First-principles data

[PET-OMat-S (machine-learned potential)] rutile tantalum(IV) oxide (space group #136): unit-cell volume = 71.70 Å³, number of atoms in the cell = 6
[PBEsol] monoclinic Hf2PtNi (space group #11): unit-cell volume = 136.0 Å³, number of atoms in the cell = 8
[PBE] ZrGeO4 (space group I41/a): unit-cell volume (Z = 4) = 258.1 Å³
[PET-MAD-S 1.6 (machine-learned potential)] orthorhombic Cd2MgZnS2Se2 (space group #42): unit-cell volume = 792.4 Å³, number of atoms in the cell = 32